monoclinic ordered MoS₁.₂₅Se₀.₇₅ (Pm) by PBE+D3(BJ) => cell volume 218.4 Å³, number of atoms in the cell 12
cubic ordered CdSe₀.₂₅S₀.₇₅ (P4̄3m) by r²SCAN+rVV10 => cell volume 207.6 Å³, number of atoms in the cell 8, volume per atom 25.95 Å³
orthorhombic Ge3 Y1 (Cmcm) by r2SCAN => cell volume (16 atoms) 330.8 Å³, volume per atom 20.68 Å³
PbGe (I-4m2) by r2SCAN => cell volume 102.3 Å³, number of formula units Z 2, volume per atom 25.57 Å³